[DFT-HSE06] CrZrS2Br2 in Pmm2: calculated band gap E_g = 0.00 eV
[DFT-HSE06] lead cadmium oxide Pb₃Cd₂O₈ in C2/m, no. 12: calculated band gap E_g = 1.46 eV
[DFT-HSE06] AgInS₁.₅Te₀.₅ in I4̄2d, no. 122, disordered solid solution: calculated band gap E_g = 1.23 eV
[DFT-HSE06] sodium lithium titanium oxide Na₅Li₃Ti₅O₁₄ in P1, no. 1: calculated band gap E_g = 4.88 eV